{"compound": "rubidium barium copper fluoride (RbBaCu2F8)", "space_group": "I-4", "method": "DFT-r2SCAN", "energy above hull [meV/atom]": 109, "cohesive energy [eV/atom]": 4.00, "states at Fermi level [per eV per atom]": 0.41, "unenhanced Sommerfeld coefficient [mJ/(mol K²)]": 11.5, "density [g/cm³]": 4.56}
{"compound": "Ca2Rh3CuSb4", "space_group": "P-4m2", "method": "DFT-r2SCAN", "energy above hull [meV/atom]": 89, "cohesive energy [eV/atom]": 4.10, "states at Fermi level [per eV per atom]": 0.48, "unenhanced Sommerfeld coefficient [mJ/(mol K²)]": 11.4, "density [g/cm³]": 7.29, "formation energy with spin-orbit coupling [eV/atom]": -0.638}
{"compound": "platinum silicide (PtSi)", "space_group": "P4/nmm", "method": "DFT-PBEsol", "entropy at 298.15 K [J/(mol K)]": 61.04}
{"compound": "TiIn2", "space_group": "Cmmm", "method": "DFT-r2SCAN", "energy above hull [meV/atom]": 88, "cohesive energy [eV/atom]": 3.33, "states at Fermi level [per eV per atom]": 0.45, "unenhanced Sommerfeld coefficient [mJ/(mol K²)]": 3.18, "density [g/cm³]": 7.59}